{"formula": "TmMo6S8", "sg": "R-3", "case": "Tm 3d core level, reference: thulium, in space group 194", "xc": "r2SCAN", "BE shift [eV]": 2.13, "core-level shift in the initial-state approximation [eV]": 1.40, "final-state contribution to the core-level shift [eV]": 0.73}